Zr₃MoRu₂Si₃ (#38) (-1% uniaxial strain along [001]) was studied in DFT-r2SCAN, where its distance from Si to its farthest first-shell neighbor equals 2.822 Å and its avg. transverse strain ε_T equals 0.306 %.